Simulation summary

At the r2SCAN+rVV10 level, tetragonal AlIr4Ti5 (P4/mmm, no. 123) shows a density of states within about 0.2 eV of the Fermi energy of 1.028 states/eV per atom. At the TM level, orthorhombic V2Ti2CN3 (Cmmm, no. 65) (under uniaxial strain of +3.6% in the [001] direction) shows a density of states within about 0.2 eV of the Fermi energy of 0.481 states/eV per atom.